First-principles data

LaNiC2 [Amm2]
functional: r2SCAN0
formation energy: -0.33 eV per atom

Ba₂Ga intermetallic [I4/mmm]
functional: vdW-DF2
lowest optical phonon at the zone centre (negative if imaginary): 51.60 cm⁻¹

titanium vanadium oxide (TiV₂O₇) [Pa3̄]
functional: r2SCAN meta-GGA
mean phonon frequency (Ti): 268 cm-1
mean phonon frequency (V): 425 cm-1
mean phonon frequency (O): 404 cm-1

α-B, electrons
functional: HSE06+SOC
Seebeck coefficient at 600 K (doping 1e+18 per cm³): -733 μV/K
Seebeck coefficient at 600 K (doping 1e+19 per cm³): -535 μV/K
Seebeck coefficient at 600 K (doping 1e+20 per cm³): -338 μV/K
Seebeck coefficient at 600 K (doping 1e+21 per cm³): -152 μV/K

Al (111)/ReB₂ (101̄0) interface
functional: r2SCAN+rVV10
work of separation: 3.35 J/m²
work of adhesion (at most twice the metal's surface energy): 2.06 J/m²
contact angle: 0 degrees
spacing: 1.93 Å

tin niobium oxide (Sn₂Nb₂O₇) [P1̄]
functional: r2SCAN+rVV10
net magnetic moment: 0.00 μB per atom

Ti₃ZnIn intermetallic [C2/m]
functional: r2SCAN meta-GGA
volume: 17.4 Å³ per atom

C14 TiCr2 [P63/mmc], -3% biaxial strain in the (0001) plane
functional: HSE06 hybrid DFT
calculated band gap: 0.00 eV

AgCuGe₂Te₄ [Fmm2]
functional: r2SCAN+rVV10
elastic constant (C44): 23.3 GPa
elastic constant (C55): 23.3 GPa
elastic constant (C66): 14.1 GPa

Y₆AsP₂Te₃ (131) surface [C2/m], terminated by 3 Y over AsP₂Te₃
functional: r2SCAN+rVV10
outer atoms move out from slab middle (Y): -0.23 Å

titanium tin telluride (TiSnTe₆) [C2/m]
functional: r2SCAN+rVV10
mean Bader basin volume (Ti): 11.0 Å³
mean Bader basin volume (Sn): 23.4 Å³
mean Bader basin volume (Te): 35.7 Å³

La2ZrSe5 [Pnma]
functional: r2SCAN+rVV10
mean electron effective mass: 0.84 electron masses

calcium scandium selenide (CaSc₂Se₄) [Cmcm]
functional: r2SCAN meta-GGA
elastic constant (C11): 130 GPa
elastic constant (C12): 39.0 GPa
elastic constant (C13): 35.4 GPa
elastic constant (C22): 106 GPa
elastic constant (C23): 46.6 GPa
elastic constant (C33): 108 GPa

LaMg₂Cu₉ intermetallic [P6₃/mmc]
functional: r2SCAN meta-GGA
width of hyperbolic range: 0.00 eV
mean interband ε2 from 800 to 2500 nm: 59

lanthanum platinum oxide (La₂Pt₂O₇) [Fd3̄m]
functional: r2SCAN meta-GGA
formation energy: -2.12 eV per atom

V₁₁Rh intermetallic [Immm]
functional: r2SCAN meta-GGA
reflectance (450 nm): 54 %
reflectance (550 nm): 57 %
reflectance (633 nm): 60 %
reflectance (650 nm): 60 %